Calculated properties

## tetragonal Ca3Mn2Ge3O12 garnet
r2SCAN+U shifted to the HSE06 gap results
refractive index at 589 nm (across c): 1.97
refractive index at 589 nm (along c): 1.96

## SrAu2O4 (I41/a), Sr on Au's site, in equilibrium with the phases into which the crystal would decompose
r2SCAN with HSE06 band edges results
remark: further charges may be stable
formation energy with Fermi level in mid gap: 1.82 eV

## ordered Hf0.25Zr0.75S2 (P-4m2)
r2SCAN results
density: 4.744 g/cm³
mean distance to the nearest neighbour: 2.535 Å
lattice constant a: 4.396 Å
lattice constant c: 12.84 Å
mean distance from the S site to its 2 nearest neighbours: 2.535 Å

## SnRhNiLaP (P4/nmm)
r2SCAN results
electrons per atom (filled shells, La 5d): 2.3
band centre from the Fermi level (filled shells, La 5d): -2.87 eV
electrons per atom (filled shells, La 4f): 0.2
band centre from the Fermi level (filled shells, La 4f): -2.10 eV
electrons per atom (filled shells, Ni 3d): 8.9
band centre from the Fermi level (filled shells, Ni 3d): -2.04 eV

## Sn2Pr (Cmmm)
r2SCAN results
states at the Fermi level: 0.40 per eV per atom

## NbFeIrPt (I-4m2)
r2SCAN + spin-orbit coupling results
spin magnetisation: 0.56 T

## Pb7Ca (P4/mmm)
r2SCAN results
mean energy of a set of vacancies: 0.20 eV

## SnGaInF6 (P3m1)
r2SCAN results
powder d: 1.14 pm/V
largest d with pump and harmonic polarised alike: 1.74 pm/V
Miller ratio: 0.113 pm/V

## ordered La3PTe1.5Se0.5 (C2/m)
r2SCAN+rVV10 results
remark: metallic, and in good metals electrons carry most of the heat
bulk over shear modulus: 1.82
longitudinal sound speed: 4.37 km/s
transverse sound speed: 2.46 km/s
mean sound speed: 2.74 km/s
Debye temperature: 260 K
minimum lattice thermal conductivity: 0.53 W/(m K)

## ordered Mg0.25Zn0.75F2 (1 0 0) surface (Cm), F-terminated, with Zn and F beneath, from the bulk band edges
HSE06 results
surface electron affinity: 3.11 eV

## In5CuS4Se4 (P-42m)
PBEsol results
elastic constant C33: 45.70 GPa
elastic constant C44: 23.90 GPa
Poisson's ratio (Hill average): 0.271
longitudinal speed of sound in a polycrystal: 3.335 km/s
transverse speed of sound in a polycrystal: 1.868 km/s
elastic Debye temperature: 209.8 K

## Fe3SbP6O24 (R3)
r2SCAN+U results
net magnetic moment: 0.26 μB/atom

## C15H15BrO3 (P2_1)
r2SCAN+rVV10 results
computed least direct gap: 2.85 eV

## Cr2TiTe6 (C2/m)
r2SCAN+rVV10 results
elastic constant (C11): 40.4 GPa
elastic constant (C12): 20.9 GPa
elastic constant (C13): 21.3 GPa
elastic constant (C22): 68.4 GPa
elastic constant (C23): 21.8 GPa
elastic constant (C33): 68.5 GPa

## TiMgK2Te4 (I-42m)
B3PW91 results
computed smallest direct gap: 2.434 eV

## WMoO6 (R3)
r2SCAN+U results
density: 5.82 g/cm³
energy above competing phases: 19 meV/atom